Simulation summary

KCuS (No. 62), copper-site zinc / r²SCAN+rVV10 with HSE06 band edges / (+/0) donor level above the valence band 1.95 eV / (+/0) donor level below the conduction band 1.00 eV / (0/-) acceptor level above the valence band 2.47 eV / (0/-) acceptor level below the conduction band 0.47 eV
NaCePo₂ (No. 166) / r²SCAN+rVV10 / magnitude of the spin contribution to the cerium magnetic moment in the presence of SOC 1.06 Bohr magnetons
Sc₃AlC₄ (No. 71) / r²SCAN / Im ε_inter at ħω = 3 eV 8.4 / Im ε_inter at ħω = 5 eV 7.8
Fe₂CoRuSb₈ (No. 10) / r²SCAN / Fe 3d PDOS per atom integrated over occupied states 7.0 / iron 3d band centre (filled states only, Fermi level at zero) -1.79 eV / Co 3d PDOS per atom integrated over occupied states 8.0 / cobalt 3d band centre (filled states only, Fermi level at zero) -2.03 eV / Ru 4d PDOS per atom integrated over occupied states 7.6 / ruthenium 4d band centre (filled states only, Fermi level at zero) -2.39 eV
Tb2Co(SO4)2(TeO3)2 (P-1) / HSE06 / high-frequency dielectric constant 3.18 / index of refraction 1.78 / optical birefringence 0.101 / reflectivity below the band gap 0.079 / electronic polarisability 28.9 Å³ per formula unit
Th₃Sb₄ (No. 220), mobile electrons / r²SCAN+SOC (remark: The undoped crystal's own electrons and holes change the coefficient by 10 μV/K or more up to 10¹⁹ per cm³ at 300 K, up to 10²⁰ at 600 K and up to 10²⁰ at 900 K, and the second set's often at heavier doping and lower temperature too. Those values, of which some even have their sign reversed, hang on the gap, and on giving electrons and holes the same relaxation time. r2SCAN usually makes a gap too narrow. HSE06 gives these bands a gap of 0.07 eV) / thermopower at 900 K for a doping level of 1e+18 cm⁻³ 3 μV K⁻¹ / thermopower at 900 K for a doping level of 1e+19 cm⁻³ -9 μV K⁻¹ / thermopower at 900 K for a doping level of 1e+20 cm⁻³ -92 μV K⁻¹ / thermopower at 900 K for a doping level of 1e+21 cm⁻³ -104 μV K⁻¹
Ag₂MgGeS₄ (No. 31) / r²SCAN / average phonon frequency of the Ag atoms 69 cm^-1 / average phonon frequency of the Mg atoms 243 cm^-1 / average phonon frequency of the Ge atoms 206 cm^-1 / average phonon frequency of the S atoms 251 cm^-1
C19H13IN2O2 (P21) / r²SCAN+rVV10 / E above hull 234 meV atom⁻¹ / cohesive energy (E_coh) 5.31 eV per atom / mass per unit volume 1.85 g/cm^3 / SOC-corrected formation energy -0.078 eV per atom
Tl2WO4 (Fddd) / r²SCAN+rVV10 / magnetization M 0.00 Bohr magnetons per atom
RhF4 (Cmmm) / r²SCAN+SOC / MAE density 8.94 MJ/m³ / E_MCA 3.4 meV per magnetic atom
La₂CoCuC (No. 123) / r²SCAN / elastic constant C11 167 GPa / elastic constant C12 46.2 GPa / elastic constant C13 22.4 GPa / elastic constant C33 254 GPa / elastic constant C44 19.9 GPa / elastic constant C66 27.3 GPa
Cu(001)/baddeleyite-structured HfO₂(001) / r²SCAN+rVV10 / interfacial distance 1.66 Å
PrRhGe₃ (No. 107), mobile electrons / HSE06 / thermopower at 900 K for a doping level of 1e+18 cm⁻³ 0 μV K⁻¹ / thermopower at 900 K for a doping level of 1e+19 cm⁻³ 0 μV K⁻¹ / thermopower at 900 K for a doping level of 1e+20 cm⁻³ 0 μV K⁻¹ / thermopower at 900 K for a doping level of 1e+21 cm⁻³ -1 μV K⁻¹
YBi(PO₄)₂ (No. 119) / r²SCAN / square root of the c-axis mean-square displacement (MSD) of Y at 298 K 0.058 Å / r.m.s. amplitude of thermal vibration of Y transverse to the c-axis at T = 298 K 0.075 Å / square root of the c-axis mean-square displacement (MSD) of Bi at 298 K 0.061 Å / r.m.s. amplitude of thermal vibration of Bi transverse to the c-axis at T = 298 K 0.077 Å / square root of the c-axis mean-square displacement (MSD) of P at 298 K 0.052 Å / r.m.s. amplitude of thermal vibration of P transverse to the c-axis at T = 298 K 0.071 Å
monolayer SnS2 on Nb(100) / r²SCAN+rVV10 with HSE06 band edges (remark: the sheet didn't stay whole; this method failed a lab check: a barrier's change between two contacts, against spectra) / φBn 0.311 eV / φBp 2.153 eV
TiAl on CdTe(110) / r²SCAN / γ_int 0.85 J m-2
ZrGa₈C₇ (No. 166), (101̄4)-oriented surface / r²SCAN (remark: on (10−14), next to C and Zr) / kinetic barrier to dissociative adsorption of H₂ gas with the r2SCAN meta-GGA 0.529 eV / Ea(H₂* dissociation, r2SCAN) 0.63 eV / r2SCAN transition-state energy for H₂ dissociation 0.53 eV / E_ads(dissociated H₂, adjacent fragments, r2SCAN) 0.03 eV
FrAuI₂Cl (No. 139), (100)-oriented surface, 8.1 Å thick film / HISS / E_vac − E_CBM 4.59 eV
SrIn6 (P4/nbm) / r²SCAN / CIE L* 87 / a* value -1 / colour coordinate b* -1 / CIELAB chroma 2
C₃₆H₂₆Cl₂N₂O₈ (No. 2) / r²SCAN+rVV10 shifted to the HSE06 gap / n∞ 1.92 / high-frequency dielectric constant 3.67 / optical constant n at 589 nm 2.06 / double refraction at long wavelengths 0.655 / birefringence at 589 nm 0.919 / E_onset (direct absorption, α = 1/μm) 2.92 eV
scandium vanadate (No. 63), scandium-site magnesium, at the allowed chemical potentials that minimize its formation energy / r²SCAN with HSE06 band edges / ΔEf(q = +1) with the Fermi energy at the VBM 1.74 eV / ΔEf(q = 0) with the Fermi energy at the VBM 2.04 eV / ΔEf(q = -1) with the Fermi energy at the VBM 2.95 eV
Mo2Se3S (P3m1) / r²SCAN+rVV10 / F_vib(50 K) 42 meV atom⁻¹ / F_vib(100 K) 40 meV atom⁻¹ / F_vib(200 K) 26 meV atom⁻¹ / F_vib(298 K) 3 meV atom⁻¹ / F_vib(600 K) -109 meV atom⁻¹ / F_vib(1000 K) -316 meV atom⁻¹
C₃₄H₂₂F₄ (No. 2) / r²SCAN+rVV10 / mean Bader atomic volume of carbon 10.7 Å3 / mean Bader atomic volume of hydrogen 6.6 Å3 / mean Bader atomic volume of fluorine 16.1 Å3
Gd₃Pd₂ (No. 14) / r²SCAN / elastic constant C44 18.6 GPa / elastic constant C55 28.6 GPa / elastic constant C66 24.4 GPa / elastic constant C15 1.8 GPa / elastic constant C25 0.0 GPa / elastic constant C35 0.8 GPa